## hexagonal InGaO3
r2SCAN results
unit cell volume: 115.4 Å³
number of formula units Z: 2

## CdZnSSe (space group P3m1)
vdW-DF results
conventional cell volume (8 atoms): 206.5 Å³
volume per atom: 25.81 Å³

## Sr2Pd3Sb3 (space group No. 71)
r2SCAN+rVV10 results
conventional cell volume: 787.2 Å³
number of atoms in the cell: 32

## B2 MgAg (space group No. 221)
PBEsol results
cell volume V (Z = 1): 35.35 Å³
volume per atom: 17.68 Å³

## Li2AgBiS4 (space group No. 121)
PBEsol results
volume of the unit cell: 358.1 Å³
number of formula units Z: 2

## CdHgZn2Te4 (space group Pm)
Stillinger-Weber (force field) results
volume of the unit cell: 247.6 Å³
number of formula units Z: 1

## K2PbPuCl8 (space group P2/m)
r2SCAN+U results
volume of the conventional unit cell (12 atoms): 409.6 Å³
volume per atom: 34.13 Å³

## Al6PSb5 (space group No. 25)
PBEsol results
volume of the unit cell: 331.7 Å³
number of atoms in the cell: 12

## rock-salt HfC (space group Fm-3m)
PBE results
cell volume (Z = 4): 101.1 Å³

## hexagonal lanthanum chloride
PET-OMat-S+D3(BJ) (machine-learned potential) results
volume of the conventional unit cell (8 atoms): 208.4 Å³

## CeMoO4 (space group No. 15)
r2SCAN results
unit cell volume (24 atoms): 314.9 Å³

## VCuZn6 (space group No. 123)
HSE06 results
volume of the conventional unit cell (Z = 1): 111.3 Å³

## CGe7 (space group No. 25)
GFN1-xTB (tight binding) results
unit cell volume: 169.0 Å³
number of formula units Z: 1

## HgZn3S4 (space group No. 156)
r2SCAN results
cell volume V: 168.2 Å³
number of formula units Z: 1
volume per atom: 21.03 Å³

## SnSi5 (space group No. 119)
PBEsol results
conventional cell volume (Z = 2): 266.0 Å³

## Zr3Co6Si5 (space group No. 59)
r2SCAN results
volume of the unit cell (28 atoms): 371.0 Å³

## Y2RhSi2 (space group C2/m)
r2SCAN results
conventional cell volume (Z = 4): 392.6 Å³
volume per atom: 19.63 Å³

## φ-AgIn2 (space group I4/mcm)
PBEsol results
cell volume V (12 atoms): 261.3 Å³

## Mn4Ga4AlIn3 (space group Imm2)
PBEsol results
remark: not the ground state
unit cell volume: 412.3 Å³
number of atoms in the cell: 24

## Eu3RuO7 (space group Cmcm)
r2SCAN results
volume of the unit cell (Z = 4): 581.2 Å³

## CuPtAl2 (space group No. 47)
PBEsol results
cell volume (4 atoms): 54.64 Å³
volume per atom: 13.66 Å³

## Mg4Pt2GaGe (space group No. 187)
r2SCAN results
volume of the conventional unit cell (8 atoms): 141.2 Å³
volume per atom: 17.65 Å³

## Hf3Sc2Zn (space group No. 123)
PET-OMat-S (machine-learned potential) results
unit cell volume (Z = 1): 129.0 Å³

## YRuSn3 (space group No. 107)
SevenNet-l3i5 (machine-learned potential) results
remark: doubtful: it relaxed to a cell whose proportions differ from the given one's by over 8%
cell volume: 259.6 Å³
number of atoms in the cell: 10

## BaAs2P (space group No. 12)
r2SCAN+rVV10 results
volume of the unit cell (Z = 4): 426.7 Å³

## Nb4Mo3Ir (space group No. 47)
PET-OMAD-S (machine-learned potential) results
cell volume (8 atoms): 129.3 Å³

## LiGeS (space group No. 166)
r2SCAN results
volume of the conventional unit cell (hexagonal axes): 363.2 Å³
number of atoms in the cell: 18
volume per atom: 20.18 Å³

## GaAl2B2N5 (space group No. 44)
r2SCAN results
unit cell volume: 172.5 Å³
number of atoms in the cell: 20
volume per atom: 8.623 Å³

## Ca2Au5Si3 (space group No. 36)
r2SCAN results
volume of the conventional unit cell: 765.6 Å³
number of atoms in the cell: 40

## Al3GaP4 (space group No. 215)
PET-MAD-S 1.6 (machine-learned potential) results
volume of the unit cell: 163.7 Å³
number of formula units Z: 1
volume per atom: 20.46 Å³

## NaAg4Zn7In4Te16 (space group No. 82)
HSEsol results
unit cell volume: 1973 Å³
number of atoms in the cell: 64
volume per atom: 30.83 Å³

## Fe2CoGe (space group No. 12)
HSE12s results
volume of the unit cell: 108.6 Å³
number of atoms in the cell: 8